Compound; Space group; Case; Functional; Remark; Result
monoclinic BaAg2SiTe3Se; Cm, #8; -; r²SCAN+rVV10 and r²SCAN; -; average electronic contribution to the dielectric constant 7.87
orthorhombic K3GdP2; Ibam, #72; 155Gd Mössbauer resonance; r²SCAN+rVV10; -; "Gd isomer shift relative to the SmPd3 source 0.30 mm/s; quadrupole coupling eQV_zz at the Gd site -5.97 mm/s; main component Vzz of the EFG tensor at Gd -13.6 ×10²¹ V/m²; quadrupole asymmetry parameter for gadolinium 0.15"
trigonal InAl3As3Sb; P3m1, #156; -; BEEF-vdW; -; minimum optical phonon frequency ω_min at the Γ point (imaginary modes negative) 41.29 cm⁻¹
tetragonal MnPd2Au; P4/mmm, #123; -; DFT-PBEsol; -; "majority-spin plasma energy 4.6 eV; Fermi-level DOS of majority-spin electrons 0.20 per eV per atom; EPC constant λ (majority spin) 0.11; electron–phonon transport coupling constant λtr for majority-spin carriers 0.09; ħω_p (minority spin) 2.3 eV; minority-spin DOS at EF 0.12 per eV per atom"
orthorhombic YZn3 (101); Pnma, #62; YZn-terminated, with Zn beneath; DFT-r2SCAN; -; vacuum work function 3.6 eV
rhombohedral SrBi2PdO6; R3, #146; -; DFT-r2SCAN; elastically unstable; ρ_calc 7.86 g/cm3
trigonal La2AgIn3; P3m1, #156; -; DFT-PBEsol; -; "density of states within about 0.2 eV of the Fermi energy 0.271 states/eV per atom; Hill shear modulus 36.14 GPa; VRH Young's modulus 90.59 GPa; elastic stiffness coefficient c11 117.4 GPa; elastic stiffness coefficient c12 54.04 GPa; elastic stiffness coefficient c13 37.78 GPa"
orthorhombic Sc2IrAuGa4; Amm2, #38; -; DFT-r2SCAN; -; "Sc 3d contribution to N(EF) in states per eV per Sc atom 0.64; Ir 5d contribution to N(EF) in states per eV per Ir atom 0.37; Au 5d contribution to N(EF) in states per eV per Au atom 0.069; Ga 4s contribution to N(EF) in states per eV per Ga atom 0.020; Ga 4p contribution to N(EF) in states per eV per Ga atom 0.22"
tetragonal BaCoSn3; I4mm, #107; -; DFT-r2SCAN; -; Co-projected spin moment magnitude from a calculation with spin-orbit coupling 0.75 Bohr magnetons
tetragonal Sr4AuIn3; P4/mmm, #123; -; DFT-r2SCAN; -; "Sr 4d contribution to N(EF) in states per eV per Sr atom 0.45; Au 5d contribution to N(EF) in states per eV per Au atom 0.042; In 5s contribution to N(EF) in states per eV per In atom 0.043; In 5p contribution to N(EF) in states per eV per In atom 0.61"
F-43m CuBr(100) on F-43m ZnSe(100), fit 2; -; -; r²SCAN+rVV10; not checked against measurements; "band offset VBM(CuBr) − VBM(ZnSe) 1.37 eV; band offset CBM(CuBr) − CBM(ZnSe) 0.47 eV"
ZrRuCoGa; F-43m; -; DFT-HSE06; doubtful; computed energy gap 0.3 eV